Computed values

When La2CoAgC (P4/mmm) is calculated with DFT-r2SCAN, the mean Bader basin volume (La) is 22.8 Å³, the mean Bader basin volume (Co) is 18.3 Å³, the mean Bader basin volume (Ag) is 29.0 Å³ and the mean Bader basin volume (C) is 14.0 Å³.
We ran DFT-r2SCAN on BeAs2 (C2/c) and found that its mean Bader basin volume (Be) is 2.6 Å³ and its mean Bader basin volume (As) is 27.0 Å³.
When Rb2LaAcSe4 (P2/m) is calculated with r2SCAN+rVV10, the mean Bader basin volume (Rb) is 29.5 Å³, the mean Bader basin volume (La) is 22.8 Å³, the mean Bader basin volume (Ac) is 26.1 Å³ and the mean Bader basin volume (Se) is 42.6 Å³.
We ran DFT-r2SCAN on ZnTi4N2S (P-6m2) and found that its mean Bader basin volume (Zn) is 21.4 Å³, its mean Bader basin volume (Ti) is 9.4 Å³, its mean Bader basin volume (N) is 11.7 Å³ and its mean Bader basin volume (S) is 17.9 Å³.
We ran DFT-r2SCAN on Am(IO3)3 (P21/c) and found that its mean Bader basin volume (Am) is 17.1 Å³, its mean Bader basin volume (I) is 17.8 Å³ and its mean Bader basin volume (O) is 15.4 Å³.
When Na2MgTe2 (Ibam) is calculated with r2SCAN+rVV10, the mean Bader basin volume (Na) is 11.1 Å³, the mean Bader basin volume (Mg) is 7.1 Å³ and the mean Bader basin volume (Te) is 61.8 Å³.
We ran DFT-r2SCAN on Pd4Au3Pb (I4/mmm) and found that its mean Bader basin volume (Pd) is 15.8 Å³, its mean Bader basin volume (Au) is 18.1 Å³ and its mean Bader basin volume (Pb) is 17.6 Å³.
We ran r2SCAN+U on CuRh3O6 (Cmmm) and found that its mean Bader basin volume (Cu) is 10.3 Å³, its mean Bader basin volume (Rh) is 12.3 Å³ and its mean Bader basin volume (O) is 10.3 Å³.
We ran r2SCAN+rVV10 on AuPaCl6 (P-1) and found that its mean Bader basin volume (Au) is 27.1 Å³, its mean Bader basin volume (Pa) is 17.6 Å³ and its mean Bader basin volume (Cl) is 29.9 Å³.
When NaPdPb (Fmmm) is calculated with DFT-r2SCAN, the mean Bader basin volume (Na) is 10.3 Å³, the mean Bader basin volume (Pd) is 24.8 Å³ and the mean Bader basin volume (Pb) is 31.9 Å³.
We ran DFT-r2SCAN on Sr3NiGa10 (Pmmm) and found that its mean Bader basin volume (Sr) is 19.4 Å³, its mean Bader basin volume (Ni) is 15.3 Å³ and its mean Bader basin volume (Ga) is 22.2 Å³.
We ran DFT-r2SCAN on Sr2La2MgRu3O12 (P1) and found that its mean Bader basin volume (Sr) is 15.2 Å³, its mean Bader basin volume (La) is 17.6 Å³, its mean Bader basin volume (Mg) is 4.4 Å³, its mean Bader basin volume (Ru) is 10.5 Å³ and its mean Bader basin volume (O) is 12.0 Å³.